[r2SCAN meta-GGA] RuZn–Al₂O₃ interface (remark: a learned potential made the glass): metal work function after separation from the dielectric = 4.059 eV, rigid work of separation = 1.001 J/m2
[r2SCAN meta-GGA] SrZrTiIr₂ in I4̄m2: wavelength at the reflectance minimum = 400 nm, minimum reflectance of the dip = 38 %
[r2SCAN meta-GGA] Sr₂ScS₃ in P3̄m1: stiffness matrix element C11 = 117 GPa, stiffness matrix element C12 = 33.5 GPa, stiffness matrix element C13 = 44.4 GPa, stiffness matrix element C33 = 123 GPa, stiffness matrix element C44 = 57.1 GPa, stiffness matrix element C14 = 16.3 GPa
[r2SCAN+rVV10] C16H12MnN8 in C2/c: effective mass of electrons along the crystallographic b axis = 3.4 m_e, electron effective mass me* at 6° from the (001) normal = 13 m_e
[r2SCAN meta-GGA] Sr₄RhTaO₈ in Cmmm: dNN(Ta–O) = 1.94 Å, dNN(Rh–O) = 2.00 Å, dNN(Sr–O) = 2.39 Å
[r2SCAN meta-GGA] Ta4Mo3Cr in P4/mmm: DOS at EF = 0.72 per eV per atom
[r2SCAN meta-GGA] Er₃GaS₆ in Cmc2₁, at 600 K: size of cubic forces relative to harmonic forces in per cent for classical thermal motion = 25, four-phonon percentage of the total scattering rate of heat-carrying phonons = 10, off-diagonal contribution to lattice thermal conductivity in percent = 16
[SevenNet-0 (machine-learned potential)] BaMg4GeSi2 in P4/mmm (remark: without LO-TO splitting): highest-frequency Γ mode without LO–TO splitting = 305 cm⁻¹
[r2SCAN meta-GGA] Zr2Ni2In in Cmmm: absorption cross section per particle volume (C_abs/V) for a small sphere immersed in water, 400 to 700 nm = 13 μm²/μm³, absorption cross section per particle volume (C_abs/V) for a small sphere immersed in water, 700 to 1350 nm = 5.6 μm²/μm³
[r2SCAN+rVV10] BiRuO₅ in P1: computed VBM–CBM gap = 0.46 eV
[HSE06 hybrid DFT] CuAu-type InGaAs₂, complex formed by a Zn-on-Ga substitution and a Zn-on-Ga substitution, an ordered alloy: pairing energy (Zn_Ga⁻¹ + Zn_Ga⁻¹ → (Zn_Ga–Zn_Ga)⁻², isolated defects minus complex) = -0.29 eV
[r2SCAN meta-GGA] Rb2Li2SiO4 in P-1: bulk elastic modulus = 52 GPa
[r2SCAN meta-GGA] Co7Ga in Fm-3m, Ge substituting for Ga, 1 in 4: substitutional energy = 0.29 eV
[rev-vdW-DF2] Ge₂Sb₂Se₅ in P3̄m1, +1% uniaxial strain along [1-100]: strain-induced change in total energy = 0.482 meV/atom, uniaxial stress σ (positive in tension) = 0.609 GPa
[DD-RSH-CAM] MgZnTe₂ in P4̄m2, interstitial H: transition level (+1/-1) above Ev = 1.46 eV, transition level (+1/-1) below Ec = 1.66 eV
[r2SCAN meta-GGA] Bi₂ZrO₅ in Pnma: Fröhlich coupling constant α for holes = 2.06, hole-polaron binding energy Eb = 110 meV, hole effective mass including the polaron correction = 1.0 m_e, average energy of the polar longitudinal-optic modes = 52 meV